DFT results

Calculations on monoclinic KReOBr4 (space group No. 12) with r2SCAN+rVV10 yield a sizes of spin moments (with spin-orbit coupling, Re) of 0.75 μB. With r2SCAN+rVV10 with HSE06 band edges, we obtain for As vacancy in In4As3P (space group P-43m) (in the growth that favours it most) (remark: further charges may be stable) a formation energy with Fermi level in mid gap of 1.85 eV. Calculations on the cubic yttrium phosphide (100)/cubic calcium sulfide (100) interface, coincidence cell 2 with r2SCAN+rVV10 (remark: this method failed a lab check: work of separation) yield a work of separation of 0.447 J/m². With HSE, we obtain for tetragonal TaRe3 (space group No. 129) a formation energy of -0.11 eV/atom. Calculations on Pt substituting for Pd in monoclinic palladium diselenide (space group No. 14) (1 out of 12) with rVV10 yield a substitution energy of 0.00 eV. Calculations on monoclinic C4H14Cl2N2O6Zn (space group No. 15) with r2SCAN+rVV10 yield a field gradient Vzz (N) of 2.79 ×10²¹ V/m², a field gradient's asymmetry (N) of 0.44, a quadrupole coupling size (N) of 1.38 MHz, a highest NQR line (N) of 1.19 MHz, a field gradient Vzz (Zn) of 3.17 ×10²¹ V/m² and a field gradient's asymmetry (Zn) of 0.68. With r²SCAN, we obtain for τ-boride Ti3Ni20B6 (remark: metallic, and in good metals electrons carry most of the heat) an electronic thermal conductivity by Wiedemann Franz at 300 K of 16 W/(m K), a bulk over shear modulus of 2.46, a longitudinal sound speed of 6.86 km/s, a transverse sound speed of 3.53 km/s, a mean sound speed of 3.95 km/s, a Debye temperature of 550 K and a minimum lattice thermal conductivity of 1.7 W/(m K). Calculations on BaHgTe2 (space group I-42d) with r2SCAN+rVV10 yield a density of 6.72 g/cm³, an energy above competing phases of 130 meV/atom and a cohesive energy of 3.01 eV/atom. Calculations on Fm-3m Al(100) on P42/nmc ZrO2(100), fit 4 with r2SCAN+rVV10 (remark: this method failed a lab check: work of separation) yield a work of separation of 1.15 J/m². Calculations on a neutral interstitial O atom in monoclinic In4BSb5 (space group No. 8) (periodic cell with 30 atoms) with DFT-LDA yield a density of states within about 0.4 eV of the Fermi level of 0.048 states/eV per atom. With r2SCAN+U, we obtain for rhombohedral InGa2NpI6 (space group No. 146) a mean Bader charge (In) of 0.68 e, a mean Bader charge (Ga) of 0.58 e, a mean Bader charge (Np) of 1.84 e and a mean Bader charge (I) of -0.61 e. With r²SCAN, we obtain for monoclinic trisodium borate (space group No. 14) (at a temperature of 300 K) a lattice thermal conductivity (a) of 2.0 W/(m K), a lattice thermal conductivity (b) of 1.6 W/(m K) and a lattice thermal conductivity (c) of 1.9 W/(m K).